Simulation summary

| Compound | Symmetry | Functional | Valence-band separation E_v1 − E_v2 [eV] |
|---|---|---|---|
| NaBiCd2F8 | I4/mmm, No. 139 | r2SCAN | 1.14 |